[HSE06 hybrid DFT] KSbCl6 (C2/c, no. 15): theoretical band gap = 3.40 eV